First-principles data

formula & space group & case & functional & result \\
\hline
BaCuIn2 & Cmcm & neutral indium vacancy, μ_In at the In-rich limit & r2SCAN & formation energy before relaxation 1.65 eV; Δμ_tot 0.0 μB \\
Tl9SmTe6 & I4/m & neutral Sm vacancy, Sm-rich & r2SCAN+rVV10 & formation energy before relaxation 5.61 eV \\
Ca5Au2 & C2/c & neutral Au vacancy, Au-rich & r2SCAN & formation energy before relaxation 2.27 eV \\